With r2SCAN+rVV10, we obtain for tetragonal ordered Sr0.5Ca0.5SnAs (P4mm) a mean Bader charge (Sr) of 1.41 e, a mean Bader charge (Ca) of 1.46 e, a mean Bader charge (Sn) of 0.04 e and a mean Bader charge (As) of -1.47 e.